NiPd$_{4}$Al (Cmmm, orthorhombic) was studied in r²SCAN, where its total spin moment equals 0.00 μB/formula unit.
Within LDA (VWN), Mo$_{3}$Fe$_{2}$CoB$_{3}$ (Amm2, orthorhombic) (remark: another spin order may be lower) is found to have a total spin moment of 2.37 μB/formula unit.
Within HSE, AuAlS2 (I-42d) is found to have a total spin moment of 0.00 μB/formula unit.
Within PBEsol+U, BaSrUCoO$_{6}$ (F$\bar{4}$3m, cubic) (remark: another spin order may be lower) is found to have a total spin moment of 3.0 μB/formula unit.
Li$_{5}$B$_{4}$ (P$\bar{3}$m1, trigonal) was studied in r²SCAN, where its total spin moment equals 0.00 μB/formula unit.
Ag$_{3}$Cd$_{2}$In (P2/c, monoclinic) was studied in r²SCAN, where its total spin moment equals 0.00 μB/formula unit.
Within r²SCAN+rVV10, ZnTe is found to have a total spin moment of 0.00 μB/formula unit.
PrRuSi (P4/nmm, tetragonal) was studied in r²SCAN-L (remark: 4f moments left out), where its total spin moment equals 0.00 μB/formula unit.
Within r²SCAN, SmGaO3 (Pnma) (remark: 4f moments left out) is found to have a total spin moment of 0.00 μB/formula unit.
NaCa2GdFe4Ti8O24 (Pmm2) was studied in r²SCAN+U (remark: the magnetic order is undecided), where its total spin moment equals 23.00 μB/formula unit.
Ba$_{2}$Pt$_{3}$O$_{8}$ (R$\bar{3}$m, rhombohedral) was studied in HSE, where its total spin moment equals 0.00 μB/formula unit.
Sr3MnTa2O9 (P-3m1) was studied in r²SCAN (remark: other calculations of this phase find no net moment), where its total spin moment equals 5.00 μB/formula unit.
Cs$_{2}$HgSnS$_{4}$ (C2/c, monoclinic) was studied in r²SCAN+rVV10, where its total spin moment equals 0.00 μB/formula unit.
Ti$_{5}$Co$_{4}$Sb$_{4}$ (R3m, rhombohedral) was studied in GGA-PBE (remark: another spin order may be lower), where its total spin moment equals 3.19 μB/formula unit.
C40 NbSi$_{2}$ was studied in PBE+D3, where its total spin moment equals 0.00 μB/formula unit.
Within HSEsol, D019 Fe$_{3}$Ga is found to have a total spin moment of 8.03 μB/formula unit.
Within GGA-PBEsol, HfTi2B2C2 (R3m) is found to have a total spin moment of 0.00 μB/formula unit.
Bi$_{4}$I$_{3}$Br (Cmc2$_{1}$, orthorhombic) was studied in r²SCAN+rVV10, where its total spin moment equals 0.00 μB/formula unit.
Sr$_{3}$Fe$_{2}$O$_{5}$ (Immm, orthorhombic) was studied in GGA-PBEsol (remark: other calculations of this phase find no net moment), where its total spin moment equals 4.99 μB/formula unit.
Within r²SCAN, GaAl$_{3}$O$_{6}$ (C2/m, monoclinic) is found to have a total spin moment of 0.00 μB/formula unit.
CoCu (P$\bar{6}$m2, hexagonal) was studied in r²SCAN, where its total spin moment equals 1.79 μB/formula unit.
Y6Co13Cu5 (R-3m) was studied in r²SCAN (remark: the magnetic order is undecided), where its total spin moment equals 15.57 μB/formula unit.
SrRh6B4 (P6/mmm) was studied in r²SCAN, where its total spin moment equals 0.00 μB/formula unit.
Zr$_{5}$Os$_{3}$O (P6$_{3}$/mcm, hexagonal) was studied in r²SCAN, where its total spin moment equals 0.00 μB/formula unit.
Within r²SCANh, TlBi$_{7}$Ga$_{15}$IrO$_{36}$ (P1, triclinic) (remark: the magnetic order is undecided) is found to have a total spin moment of 2.00 μB/formula unit.
Within r²SCAN+U, Ba2Cu(BO3)2 (C2/m) is found to have a total spin moment of 0.00 μB/formula unit.
Within GGA-PBEsol, CrTiNbN$_{3}$ (P3m1, trigonal) (remark: another spin order may be lower) is found to have a total spin moment of 2.27 μB/formula unit.
InTiNbO6 (P42) was studied in r²SCAN, where its total spin moment equals 0.00 μB/formula unit.
Within r²SCAN, Sc$_{5}$Ge$_{2}$S$_{3}$ (I4/mmm, tetragonal) is found to have a total spin moment of 0.00 μB/formula unit.
Within r²SCAN+U, KCr$_{2}$OF$_{5}$ (P4/mmm, tetragonal) is found to have a total spin moment of 0.00 μB/formula unit.
Within r²SCAN, Hf3ZrO8 (Pnnn) is found to have a total spin moment of 0.00 μB/formula unit.
Within r²SCAN, K₅RbO₃ (P4/nmm) is found to have a total spin moment of 0.00 μB/formula unit.